{"formula": "AlGeS", "sg": "Cmcm", "xc": "r2SCAN", "unit cell volume [Å³]": 719.5, "number of atoms in the cell": 24}
{"formula": "Ag2 Au1 Ni1", "sg": "R3m", "xc": "HISS", "volume of the unit cell (hexagonal axes, 12 atoms) [Å³]": 196.0, "volume per atom [Å³]": 16.34}
{"formula": "Ba1 Sr5", "sg": "P-62m", "xc": "r2SCAN", "unit cell volume [Å³]": 347.5, "number of formula units Z": 1}
{"formula": "Ge8 Mo1 Ti3", "sg": "Pm", "xc": "PET-OMAD-S (machine-learned potential)", "unit cell volume (Z = 1) [Å³]": 193.0, "volume per atom [Å³]": 16.08}